We ran r²SCAN+rVV10 on Rb$_2$CuVSe$_4$ (No. 70) and found that its total spin moment is 0.00 μB per formula unit.

We ran r2SCAN on HfAuCoZn (No. 216) (remark: not the ground state) and found that its total spin moment is 1.80 μB per formula unit.

When Ti$_4$NiAl$_{11}$ (No. 99) is calculated with PBE (remark: other calculations of this phase find no net moment), the total spin moment is 0.75 μB per formula unit.

We ran r2SCAN on half-Heusler ZrCoAs and found that its total spin moment is 0.00 μB per formula unit.